First-principles data

r²SCAN predicts that orthorhombic Fe<sub>3</sub>Co [No. 65] has a nearest neighbours (Fe–Co) of 2.44 Å and a nearest neighbours (Fe–Fe) of 2.46 Å. r²SCAN predicts that hexagonal ScAl<sub>3</sub>C<sub>3</sub> [No. 194] has a nearest neighbours (Al–C) of 1.93 Å and a nearest neighbours (Sc–C) of 2.42 Å.